Calculated properties

We ran PBEsol on ordered In$_{0.5}$Al$_{0.5}$S (C2/c) and found that its lowest optical phonon at the zone centre (negative if imaginary) is 20.44 cm⁻¹, its mean linear thermal expansion coefficient at 300 K is 11.54 10⁻⁶/K, its mean Grüneisen parameter at 300 K is 0.413, its heat capacity at constant pressure at 300 K is 44.82 J/(mol K) and its entropy at 298.15 K is 69.98 J/(mol K).
When C$_{2}$H$_{7}$GdO$_{8}$S (P-1) is calculated with r²SCAN+rVV10, the isochoric heat capacity (50 K) is 40 J/(mol K), the isochoric heat capacity (100 K) is 106 J/(mol K), the isochoric heat capacity (200 K) is 186 J/(mol K), the isochoric heat capacity (298 K) is 238 J/(mol K), the isochoric heat capacity (600 K) is 332 J/(mol K) and the isochoric heat capacity (1000 K) is 390 J/(mol K).
We ran r²SCAN on W$_{67}$B$_{33}$ glass (remark: a learned potential made the glass) and found that its states at Fermi level is 0.43 per eV per atom and its bare Sommerfeld coefficient is 1.2 ×10⁻⁴ k_B/K per atom.
We ran r²SCAN on TiIr$_{4}$Zn$_{2}$Ga (P4/mmm) and found that its energy above hull is 0.0 meV/atom, its cohesive energy is 5.49 eV/atom, its states at Fermi level is 0.18 per eV per atom, its unenhanced Sommerfeld coefficient is 3.36 mJ/(mol K²), its density is 15.28 g/cm³ and its formation energy with spin-orbit coupling is -0.594 eV/atom.